## lithium vanadium fluoride LiVF3 (R3c)
r²SCAN+U results
net magnetic moment per formula unit: 3.0 μB

## rubidium manganese fluoride Rb3Mn2F9 (Cm)
r²SCAN+U+rVV10 results
remark: the magnetic order is undecided
net magnetic moment per formula unit: 8.00 μB

## Cr3Ni3C2N2 (Cm)
LDA results
net magnetic moment per formula unit: 0.00 μB

## bismuth magnesium oxide Bi2MgO5 (Pbca)
r2SCAN results
net magnetic moment per formula unit: 0.00 μB

## Hf2Ni2Sn (Ama2)
r2SCAN results
net magnetic moment per formula unit: 0.00 μB

## manganese titanium fluoride MnTiF6 (Fm-3m)
LAK results
remark: other calculations of this phase find no net moment
net magnetic moment per formula unit: 5.00 μB

## wurtzite-stannite Cu2CdGeS4 (Pmn21)
r²SCANh results
net magnetic moment per formula unit: 0.00 μB

## Fe9Ge (C2/m)
HISS results
net magnetic moment per formula unit: 24.94 μB

## Cs2Cu2ZrSe4 (C222)
r²SCAN+rVV10 results
net magnetic moment per formula unit: 0.00 μB

## SrAl2Sb2O7 (R32)
r2SCAN results
net magnetic moment per formula unit: 0.00 μB

## Mn4O5 (P2/c)
r2SCAN results
net magnetic moment per formula unit: 0.00 μB

## LaMn2GeSi (I4mm)
r2SCAN results
net magnetic moment per formula unit: 0.00 μB

## nickel silicide Ni5Si (C2/m)
r2SCAN results
net magnetic moment per formula unit: 1.71 μB

## K6NaGeO3(PO4)S (P2_1)
HSE06 results
net magnetic moment per formula unit: 0.00 μB

## PdSiSe (Pca2_1)
r²SCAN+rVV10 results
net magnetic moment per formula unit: 0.00 μB

## lithium copper bromide Li3CuBr6 (R3)
BEEF-vdW results
remark: another spin order may be lower
net magnetic moment per formula unit: 2.0 μB